Simulation summary

tetragonal Al3Mn2Ru (P4/mmm)
functional: HSE06
remark: doubtful
unit cell volume: 87.14 Å³
number of formula units Z: 1

Na2InFeO4 (P2/m)
functional: MACE-MPA-0 (machine-learned potential)
unit cell volume: 96.82 Å³
number of atoms in the cell: 8

orthorhombic Br2Cl3Rb5 (Immm)
functional: optB88-vdW
unit cell volume: 746.7 Å³
number of atoms in the cell: 20

rhombohedral Cd2F12Ni3 (R-3)
functional: r2SCAN+U
unit cell volume (hexagonal axes): 634.9 Å³
number of formula units Z: 3
volume per atom: 12.45 Å³

tetragonal Gd2O3 (gadolinium sesquioxide) (P-4m2)
functional: rigid-ion Morse (force field)
unit cell volume: 88.30 Å³
number of formula units Z: 1
volume per atom: 17.66 Å³

triclinic GeS4Se4Si3 (P1)
functional: PBEsol
unit cell volume: 288.9 Å³
number of formula units Z: 1

tetragonal GaRu2V (P42/mmc)
functional: MACE-MPA-0 (machine-learned potential)
unit cell volume: 219.1 Å³
number of formula units Z: 4

hexagonal Co3MgP4Ru3 (P-6m2)
functional: r²SCAN
unit cell volume: 136.6 Å³
number of atoms in the cell: 11

orthorhombic MgNiSn (Pnma)
functional: r²SCAN
unit cell volume: 217.6 Å³
number of formula units Z: 4

orthorhombic LiGaO2 (lithium metagallate) (Pbam)
functional: r2SCAN+rVV10
unit cell volume: 169.8 Å³
number of atoms in the cell: 16

trigonal NbReS2Se2 (P3m1)
functional: PBE+D3(BJ)
unit cell volume: 113.8 Å³
number of atoms in the cell: 6

marokite (CaMn2O4)
functional: revPBE
unit cell volume: 329.6 Å³
number of atoms in the cell: 28

orthorhombic GeNV3 (Cmcm)
functional: PBEsol
unit cell volume (20 atoms): 230.6 Å³
volume per atom: 11.53 Å³

SiGe (Pmma)
functional: LAK
unit cell volume (4 atoms): 88.54 Å³

monoclinic In3Ir4Zn3 (P2/m)
functional: LDA
unit cell volume (Z = 1): 170.8 Å³

hexagonal As2Ti6Zn (P-62m)
functional: r2SCAN+D3(BJ)
unit cell volume (9 atoms): 141.4 Å³